DFT results

TaTiCo3Cu [#160]; DFT (PBEsol); conventional cell volume (hexagonal axes, Z = 3): 219.9 Å³
C8H26Ga2N4 [#2]; rVV10; conventional cell volume (Z = 1): 332.3 Å³; volume per atom: 8.308 Å³
NdRuSi3 [#107]; PBEsol+U (remark: doubtful: the cell isn't fully relaxed); conventional cell volume: 175.1 Å³; number of formula units Z: 2
LiSnF3 [#160]; DFT (r2SCAN); conventional cell volume (hexagonal axes): 200.7 Å³; number of atoms in the cell: 15
In3NPAs [#156]; PET-OMAD-S (machine-learned potential); conventional cell volume (Z = 1): 136.5 Å³
AlSb; PET-OMAD-S (machine-learned potential); conventional cell volume: 233.2 Å³; number of formula units Z: 4; volume per atom: 29.15 Å³
BaCaCoNaN [Imma]; DFT (r2SCAN); conventional cell volume: 444.8 Å³; number of atoms in the cell: 20; volume per atom: 22.24 Å³
Pb2SeS [P4/mmm]; DFT (r2SCAN); conventional cell volume: 112.6 Å³; number of atoms in the cell: 4
Sc2Mn2Ni3Rh [#69]; SevenNet-l3i5 (machine-learned potential); conventional cell volume: 452.8 Å³; number of atoms in the cell: 32
Sr4Cu6AlGa [#42]; hybrid DFT (HSE06); conventional cell volume (48 atoms): 1155 Å³; volume per atom: 24.06 Å³
K2WO4 [#121]; MACE-MPA-0 (machine-learned potential); conventional cell volume (Z = 2): 372.5 Å³
Na2Ga2Se3Te [R3m]; PBE+D3(BJ); conventional cell volume (hexagonal axes): 637.7 Å³; number of formula units Z: 3
BaCu2O4 [#62]; r2SCAN+U; conventional cell volume: 438.8 Å³; number of atoms in the cell: 28
ZrCo5 [#216]; DFT (r2SCAN); conventional cell volume: 303.1 Å³; number of atoms in the cell: 24
Sr2CuFeO3S [#129]; DFT (r2SCAN); conventional cell volume: 237.5 Å³; number of atoms in the cell: 16
InGa4As2P3 [#160]; DFT (r2SCAN); conventional cell volume (hexagonal axes): 669.6 Å³; number of formula units Z: 3